ordered Y2Mg0.5Zn0.5Al in R-3m, no. 166 / r²SCAN / σ_abs/V for a small spherical nanoparticle in water at λ = 400–700 nm 14 μm²/μm³ / σ_abs/V for a small spherical nanoparticle in water at λ = 700–1350 nm 3.7 μm²/μm³
Ca5Rh2Sn in I4/mcm, no. 140 / r²SCAN / electronic density of states N(EF) with SO coupling 0.34 per eV per atom
AuAlSi2 in P2_1/m, no. 11 / r²SCAN / volume per atom 19.1 Å^3/atom
Ca5Ni4 in C2/m, no. 12 / r²SCAN / σ_abs/V for a small spherical nanoparticle in water at λ = 400–700 nm 21 μm²/μm³ / σ_abs/V for a small spherical nanoparticle in water at λ = 700–1350 nm 6.9 μm²/μm³
BaxCa1−xAl4 (x = 0.5) in I4/mmm, no. 139, random solid solution / r²SCAN / enthalpy of mixing 6.8 meV/atom / ΔH_mix/[x(1 − x)] 0.137 eV per shared site / crystallographic density Dx 2.93 g/cm³ / excess volume relative to Vegard's law 0.0 %
AgCd2GaSe4 in I-42m, no. 121 / HSE06 with spin–orbit coupling / carrier concentration n = p in the undoped material at 900 K 4.3e+15 per cm³
MgCd4S5 in R3m, interstitial S / HSE / transition level ε(+/0) measured from the VBM 0.16 eV / donor ionization energy (+/0) 2.23 eV
KTlTcF6 in P-31c, no. 163 / r²SCAN / energy above hull (E_hull) 38 meV/atom / E_coh 4.17 eV atom⁻¹ / crystallographic density Dx 4.48 g/cm³ / E_form (SOC) -2.538 eV atom⁻¹